Calculated properties

The (111) surface of C7H9BrCuN (C2/c) (ending in H (out of CH2) over half a plane of H, HBr (out of H2Br), half a plane of C2H2, H (out of H2Br), half a plane of H, CH, 2 H, CH (out of CH2), C, 2 C, CuC, 3 H, C, N and CuCH2Br, from the bulk band edges) was studied in r2SCAN+rVV10, where its surface ionization energy equals 4.05 eV.